Computed values

formula; space group; theory; bulk modulus [GPa]
α-YSF; P4/nmm; PET-OMAD-S+D3(BJ) (machine-learned potential); 118